DFT results

Formula & Symmetry & Case & Theory & Remark & Result \\
\hline
FrZnH$_3$ & P2$_1$/c & - & r2SCAN & - & formation energy -0.21 eV/atom \\
Zr$_2$Ir$_3$In$_2$ & Cm & - & PBEsol & - & calculated bandgap energy 0.00 eV \\
Cr$_4$GeTe$_8$ & F-43m & at 600 K & r2SCAN+rVV10 & metallic, and in good metals electrons carry most of the heat; the lattice part leaves out scattering by electrons, so may be too high & lattice thermal conductivity 2.3 W m⁻¹ K⁻¹; κ$_L$ (isotopically pure) 2.3 W m⁻¹ K⁻¹; phonon thermal conductivity for a grain size of 100 nm 1.5 W m⁻¹ K⁻¹; thermal diffusivity due to phonons 1.5 mm²/s; isochoric heat capacity per unit volume 1.48 MJ/(m³ K); heat-capacity-weighted anharmonic phonon linewidth as a percentage of frequency 2.1 \\
V$_6$MoFe & Pm-3 & neutral Va$_{Fe}$ defect, 32-atom cell & HSE06 & - & near-Fermi-level density of states (DOS, window half-width ≈ 0.4 eV) 0.862 states/eV per atom \\
boron monoselenide (BSe) & P-3m1 & - & HSE06+D3 & - & cell parameter a 3.234 Å; c-axis length 7.326 Å; ρ 4.493 g cm⁻³; average distance from each atom to its closest neighbor 1.881 Å; mean interlayer spacing ⟨d⟩ 7.326 Å \\
melt-quenched amorphous B$_{46}$N$_{46}$H$_8$ (2.595 g/cc) & - & - & r2SCAN+rVV10 & a learned potential made the glass & E-modulus 295 GPa; average number of nearest neighbors per atom 3.32; average nearest-neighbor bond length 1.492 Å; per-atom formation energy -0.871 eV/atom; pressure (−Tr(σ)/3) 2.5 GPa \\
LaZn/α-Ga$_2$O$_3$(0001) & - & - & r2SCAN with HSE06 band edges & this method failed its lab check & Schottky barrier Φ$_n$ -0.02 eV; Schottky barrier Φ$_p$ 4.64 eV \\
KCdZn2(BO3)2F & P-31c & - & r2SCAN & - & energy above hull (E$_{hull}$) 0.0 meV per atom; E$_{coh}$ per atom 4.90 eV/atom; ρ 4.21 g cm⁻³ \\
Hf3CSb & Cmcm & (100) surface, 3.5 Å film & r2SCAN & - & calculated bandgap energy 0.00 eV \\
AgRuO4 & I41/a & - & r2SCAN & - & bulk modulus B$_0$ 57 GPa \\
BaCoNb$_2$O$_8$ & P-1 & at 600 K & r2SCAN+U & - & κ$_{lat}$ (a axis) 1.1 W m⁻¹ K⁻¹; κ$_L$ along b 1.5 W m⁻¹ K⁻¹; lattice thermal conductivity κ$_l$ in the c direction 0.89 W m⁻¹ K⁻¹ \\
C$_{14}$H$_{14}$Cl$_2$FeN$_3$O$_3$ & P-1 & - & r2SCAN+rVV10 & - & average partial charge on nitrogen by Bader partitioning -1.36 e; average partial charge on hydrogen by Bader partitioning 0.12 e; average partial charge on iron by Bader partitioning 1.73 e; average partial charge on carbon by Bader partitioning 0.40 e; average partial charge on oxygen by Bader partitioning -1.20 e; average partial charge on chlorine by Bader partitioning -0.64 e \\
MgVO$_3$ & Cmcm & - & PBEsol & doubtful: two programs disagree under PBEsol & k at 193 nm 1.105 \\
CdZnNi$_2$F$_8$ & Cmmm & - & r2SCAN+U & - & Weiss temperature -16 K \\
Mg4LaGe3 & P4/mmm & - & PET-OMat-S (machine-learned potential) & - & wavenumber of the lowest-lying optical phonon at the Brillouin zone centre (negative if imaginary) 66.25 1/cm \\
BiCuF5 & C2/c & - & r2SCAN+U & - & average partial charge on bismuth by Bader partitioning 2.30 e; average partial charge on copper by Bader partitioning 1.47 e; average partial charge on fluorine by Bader partitioning -0.75 e \\
Na$_3$PaGe$_2$Te$_6$ & C2/m & - & r2SCAN+rVV10 & - & electron effective mass m* 44.00 m₀ \\
Ba$_4$SbTe$_2$Cl & I4/mmm & - & PBEsol & - & wavenumber of the lowest-lying optical phonon at the Brillouin zone centre (negative if imaginary) 32.47 1/cm \\
bismuth selenite (Bi$_2$(SeO$_3$)$_3$) & P2$_1$/c & Pb$_{Bi}$ defect, site 4e at 0.33 0.13 0.69 & HSE06 & - & (+/-) level relative to the valence band maximum 1.07 eV; (+/-) level's depth below the conduction band minimum 3.71 eV \\
KCaSb & P63/mmc & on the lattice of KSrSb & HSE06 & - & calculated E$_g$ (direct) 0.887 eV \\
K2Sn2O3 & I213 & - & r2SCAN+rVV10 & - & formation energy -1.64 eV/atom \\
Pr$_3$NS$_3$ & Pnma & - & r2SCAN & - & density of states effective mass for electrons 0.60 m₀; conduction band effective density of states N$_c$ at 300 K 1.2e+19 cm^-3; energy separation to the next conduction band 0.32 eV; m$_h$* 1.7 m₀; valence band DOS mass 1.6 m₀; effective density of states for holes at T = 300 K 4.9e+19 cm^-3 \\
Ba2AgRhO6 & I4/m & - & r2SCAN & - & Ag 4d PDOS at E$_F$ (states/eV/Ag atom) 0.50; Ba 5d PDOS at E$_F$ (states/eV/Ba atom) 0.011; Rh 4d PDOS at E$_F$ (states/eV/Rh atom) 0.23; O 2p PDOS at E$_F$ (states/eV/O atom) 0.18 \\
NaLiY$_2$F$_8$ & Cmcm & neutral Va$_{F}$ defect (next to 1 Li, 1 Na and 2 Y), 24-atom cell & HSE06 & - & calculated max. energy gap near E$_F$ 6.493 eV; calculated energy gap between occupied and unoccupied states 1.544 eV; cell spin magnetic moment 1 Bohr magnetons; highest spin magnetic moment among all atomic sites 0.077 Bohr magnetons \\
Bi$_2$Fe$_2$O$_5$ & Pna2$_1$ & - & r2SCAN+U+rVV10 & - & net magnetic moment μ 0.00 Bohr magnetons per atom \\
C$_8$H$_6$Cl$_2$Cu$_2$N$_4$ & P2$_1$/c & - & r2SCAN+rVV10 & - & energy above hull (E$_{hull}$) 297 meV per atom; E$_{coh}$ per atom 4.83 eV/atom; ρ 2.38 g cm⁻³ \\
Mg$_2$SiO$_3$(OH)$_2$ & P31m & (10-10) facet & r2SCAN+rVV10 & - & surface ionization potential (IP) 6.11 eV \\
K$_3$ClF$_6$ & P2$_1$/c & - & r2SCAN & - & K 3p orbital occupancy per atom 6.0; normalized first moment of the occupied K 3p projected density of states about the VBM -10.19 eV; Cl 3p orbital occupancy per atom 3.5; normalized first moment of the occupied Cl 3p projected density of states about the VBM -5.45 eV; F 2p orbital occupancy per atom 5.6; normalized first moment of the occupied F 2p projected density of states about the VBM -2.23 eV \\
divanadium carbide (V$_2$C) & P-3m1 & - & r2SCAN & - & Drude plasma energy 2.7 eV; Fermi velocity v$_F$ (rms) 0.31 ×10⁶ m/s; ω$_{log}$ 26 meV; ħω̄_2 38 meV; λ⟨ω²⟩ 250 meV²; energy below which phonons contribute 50% of the EPC constant λ 29 meV \\
I4/mmm Ca$_4$As$_2$O(001) deposited on P6$_3$mc AlN(10-10) & - & - & r2SCAN+rVV10 & - & work per unit area to separate the interface into two free surfaces 1.11 J/m²; d$_{min}$ (film–substrate) 2.32 Å; interfacial dipole energy -0.85 eV \\
Mg$_4$Te$_3$S & P-43m & - & r2SCAN+rVV10 & - & mean atomic volume 30.3 Å3/atom \\
Ca2Ir2O7 & Fd-3m & - & r2SCAN & - & relative change in magnetic moment per unit volumetric strain, (dM/M)/(dV/V) 1.15; bulk modulus 178 GPa \\